DFT results

MgRu₅ in C2/m by r2SCAN → unit-cell volume 1377 Å³, number of atoms in the cell 96
Tl₂WO₆ in P321 by r²SCAN+rVV10 → unit cell volume (Z = 3) 354.5 Å³, volume per atom 13.13 Å³